[DFT (PBE)] SrMg2Sb2 (No. 164), neutral strontium on the magnesium site (SrMg), periodic cell with 30 atoms: calculated largest spacing between adjacent energy levels near the Fermi level = 1.030 eV, calculated HOMO-LUMO energy gap ΔEHL = 1.030 eV
[r2SCAN meta-GGA] Mn6PtAu2 (No. 139): mass density = 11.05 g/cc, energy relative to competing phases = 13 meV/atom, E_coh = 3.95 eV per atom, total DOS at the Fermi energy = 0.49 per eV per atom